Calculated properties

When Ti2AgZn in P4/mmm is calculated with r²SCAN, the bulk modulus is 116 GPa.